DFT results

1. Hf2N2Se (P63/mmc): DFT (r2SCAN) unit cell volume 149.3 Å³, number of atoms in the cell 10, volume per atom 14.93 Å³
2. YCl3 (C2/m): r²SCAN+rVV10 unit cell volume 479.4 Å³, number of atoms in the cell 16, volume per atom 29.96 Å³